DFT results

Within DFT (r2SCAN), aragonite CaCO3 in Pnma is found to have a Pugh's ratio B/G of 2.00, a longitudinal acoustic velocity of 6.59 km/s, a vt of 3.61 km/s, an average speed of sound of 4.03 km/s, a T_Debye of 536 K and a minimum lattice thermal conductivity κ_min of 1.5 W m⁻¹ K⁻¹. Measurements on it find a transverse speed of sound of 3.6 km/s (aragonite). Measurements on CaCO3 (R-3c) find a Debye temperature of 487 K (from elastic constants). Measurements on CaCO3 (calcite, R-3c) find a longitudinal speed of sound of 6.64 km/s (isotropic polycrystal average).
Ca2Cu3AgP4 in P-4m2 was studied in DFT (r2SCAN) (remark: metallic, and in good metals electrons carry most of the heat), where its Pugh's ratio B/G equals 2.86, its longitudinal acoustic velocity equals 5.28 km/s, its vt equals 2.58 km/s, its average speed of sound equals 2.90 km/s, its T_Debye equals 338 K and its minimum lattice thermal conductivity κ_min equals 0.89 W m⁻¹ K⁻¹.